Calculated properties

Mn2Cu3Al (space group P4mm) was studied in PBEsol+DMFT, where its maximum dynamically screened moment of a d shell in the paramagnetic state equals 3.462 μ_B and its maximum instantaneous local moment of a d shell equals 3.619 μ_B.
Within r2SCAN, Sc6IrGa3 (space group P21/m, No. 11) is found to have an E_f of -0.65 eV/atom.
Within r²SCAN+U, Ca2Fe(BO3)2 (space group P-1, No. 2) is found to have an E_f of -2.81 eV/atom.
Within LAK, TiCu2Ga (space group F-43m, No. 216) is found to have a V/N of 14.0 A^3/atom.
Within r²SCAN + SOC, C32H30Cl2N6Pd (space group C2, No. 5) is found to have an Eg (r2SCAN+SOC) of 3.19 eV.
SrPdPtAl5 (space group Imm2, No. 44) was studied in r2SCAN, where its mean Sr Bader volume equals 18.9 Å3, its mean Pd Bader volume equals 34.7 Å3, its mean Pt Bader volume equals 38.9 Å3 and its mean Al Bader volume equals 11.8 Å3.
Within r2SCAN, Sc5AlN6 (space group P-3m1) is found to have an elastic modulus C33 of 473.9 GPa, an elastic modulus C44 of 153.5 GPa, a VRH Poisson's ratio of 0.207, a longitudinal sound velocity vl (polycrystalline) of 10.09 km s⁻¹, a transverse sound velocity vt of the polycrystalline aggregate of 6.131 km s⁻¹ and a θD^el of 908.6 K.
Within r²SCAN+rVV10, Y4ON3 (space group R-3m, No. 166) is found to have a V/N of 14.3 A^3/atom.
Within r2SCAN, VTa8 (space group I4/mmm) (on the lattice of VMo8) is found to have a mean nearest-neighbour distance of 2.679 angstrom and a Ta-site bond length averaged over the 8 nearest neighbours of 2.720 angstrom.
CsRb2KBr4 (space group P2/m, No. 10) was studied in r²SCAN+rVV10, where its cesium electric field gradient (Vzz) equals -2.16 ×10²¹ V/m², its EFG asymmetry parameter η at the Cs site equals 0.23, its magnitude of the Cs quadrupole coupling constant equals 0.179 MHz, its highest Cs NQR frequency equals 0.038 MHz, its potassium electric field gradient (Vzz) equals 0.31 ×10²¹ V/m² and its EFG asymmetry parameter η at the K site equals 0.33.
Within DSH, MgCd3S3Se (space group P3m1, No. 156) (at a pressure of 1 GPa) is found to have a calculated band gap of 2.67 eV.
Within r²SCAN + SOC, Sb2SiTe4 (space group R-3m) (remark: The undoped crystal's own electrons and holes change the coefficient by 10 μV/K or more up to 10¹⁸ per cm³ at 300 K, up to 10¹⁹ at 600 K and up to 10²⁰ at 900 K, and the second set's often at heavier doping and lower temperature too. Those values hang on the gap, and on giving electrons and holes the same relaxation time. r2SCAN usually makes a gap too narrow. HSE06 gives these bands a gap of 0.13 eV) is found to have an intrinsic conductivity normalised by the relaxation time τ at room temperature of 0.51 ×10¹⁸ per Ω m s, an intrinsic conductivity normalised by the relaxation time τ at 600 K of 3.2 ×10¹⁸ per Ω m s and an intrinsic conductivity normalised by the relaxation time τ at 900 K of 8.6 ×10¹⁸ per Ω m s.